Within r²SCAN, Ta₂CaRb₂O₇ (space group I4/mmm) is found to have a cell volume of 355.7 Å³ and a number of atoms in the cell of 24.
rutile TiO2 (space group P42/mnm) was studied in PBE+D3(BJ), where its unit cell volume (Z = 2) equals 62.74 Å³.
In₄AuNi₇ (space group P2/m) was studied in PBEsol, where its cell volume V equals 166.2 Å³ and its number of atoms in the cell equals 12.
Within r²SCAN, In₂RhSc₃ (space group Cmmm) is found to have a conventional cell volume (24 atoms) of 491.0 Å³.
Within PET-OMat-S (machine-learned potential), PtCu₂Ag (space group I4̄m2) is found to have a unit cell volume of 114.5 Å³, a number of formula units Z of 2 and a volume per atom of 14.31 Å³.
Within PET-MAD-S 1.6 (machine-learned potential), SnHgPb₂Se₄ (space group P2/m) is found to have a unit cell volume of 220.2 Å³ and a number of formula units Z of 1.
RnF₃ (space group P2₁/c) was studied in rVV10, where its unit cell volume (16 atoms) equals 301.6 Å³.
Within PW91, Ir₂GeSi (space group Pmn2₁) is found to have a cell volume V of 122.9 Å³ and a number of formula units Z of 2.
Within r²SCAN, ordered ScTiSi₀.₅Ge₀.₅ (space group Imma) is found to have a cell volume of 440.7 Å³, a number of atoms in the cell of 24 and a volume per atom of 18.36 Å³.
Within r2SCAN+U, NpAgBr₅ (space group C2/c) is found to have a volume of the conventional unit cell of 1018 Å³ and a number of formula units Z of 4.
FeTlS₂ (space group C2/m) was studied in PBE, where its unit cell volume equals 397.3 Å³ and its number of formula units Z equals 4.
Within r2SCAN+rVV10, TiAc₂SeS₄ (space group Pmc2₁) is found to have a volume of the conventional unit cell of 381.0 Å³ and a number of formula units Z of 2.
Within r2SCAN+rVV10, TaRb₂F₆ (space group I4/mmm) is found to have a conventional cell volume (18 atoms) of 315.9 Å³.
Within r²SCAN, TiHfN₂ (space group P3̄m1) is found to have a unit-cell volume of 43.94 Å³ and a number of formula units Z of 1.
Ga₂Zr₅C₃ (space group R3̄m) was studied in PBEsol, where its cell volume V (hexagonal axes, 30 atoms) equals 475.5 Å³.
Within LDA, K₃Rb₃OSe₂ (space group Fmm2) is found to have a conventional cell volume (36 atoms) of 1019 Å³.
PbW₆Ta₁₃ (space group I4/mmm) was studied in PBEsol, where its conventional cell volume equals 1403 Å³ and its number of atoms in the cell equals 80.
Ta₃Hf₃C₄Ge₂ (space group P3m1) was studied in LDA, where its unit cell volume equals 198.3 Å³ and its number of formula units Z equals 1.
SnRb₂Br₂Cl₄ (space group I4/mmm) was studied in r²SCAN, where its unit cell volume equals 560.7 Å³, its number of atoms in the cell equals 18 and its volume per atom equals 31.15 Å³.
PtCo₄Ru₂Ge₂Si₂ (space group P3m1) was studied in PBEsol, where its conventional cell volume (Z = 1) equals 142.2 Å³ and its volume per atom equals 12.93 Å³.
Within HSE06, ordered W₀.₅Mo₀.₅GeAs (space group Cm) is found to have a cell volume V of 199.0 Å³ and a number of atoms in the cell of 12.
Within SevenNet-0 (machine-learned potential), Zr6WPd (space group I4/mmm) is found to have a volume of the conventional unit cell of 343.0 Å³ and a number of atoms in the cell of 16.
Within PBEsol, ZB GaAs is found to have a volume of the unit cell of 181.5 Å³, a number of formula units Z of 4 and a volume per atom of 22.69 Å³.
NiAs-type PtSb (space group P63/mmc) was studied in r2SCAN-L, where its volume of the unit cell (4 atoms) equals 85.72 Å³.
Within SCAN+rVV10, Al₂RhZr (space group P4/mmm) is found to have a unit-cell volume (Z = 1) of 64.54 Å³ and a volume per atom of 16.14 Å³.
ordered Hf₀.₅Ti₀.₅O₂ (space group Pc) was studied in MACE-MPA-0+D3(BJ) (machine-learned potential), where its conventional cell volume (12 atoms) equals 130.4 Å³.
SbAlBr₆ (space group C2/m) was studied in HSE06+D3, where its unit cell volume equals 1190 Å³ and its number of atoms in the cell equals 32.
Sn₂STe (space group R3̄m) was studied in PW91, where its unit cell volume (hexagonal axes) equals 341.9 Å³, its number of formula units Z equals 3 and its volume per atom equals 28.49 Å³.
SnPb₃Te₄ (space group P4/mmm) was studied in AM05, where its conventional cell volume equals 268.5 Å³ and its number of atoms in the cell equals 8.
SnLu₂MgO₆ (space group R3̄) was studied in r2SCAN+D3(BJ), where its cell volume V (hexagonal axes, 30 atoms) equals 368.0 Å³.
Within r2SCAN+rVV10, HfNbB4 (space group Immm) is found to have a unit cell volume of 114.0 Å³ and a number of formula units Z of 2.
chalcopyrite InAgS₂ was studied in r²SCAN, where its cell volume equals 393.9 Å³ and its number of atoms in the cell equals 16.